First-principles data

Within r²SCAN+U, Cs3VCl6·4H2O in Immm is found to have a unit-cell volume (Z = 2) of 903.3 Å³ and a volume per atom of 20.53 Å³.